WMoSiGe3 [#38] / PBEsol+DMFT / electronic specific-heat coefficient γ 1.776 mJ/(mol K²)